Within HSE06 hybrid DFT, Cs2 F6 Ga1 Rb1 (space group Fm-3m) is found to have a unit cell volume of 788.1 Å³ and a number of atoms in the cell of 40.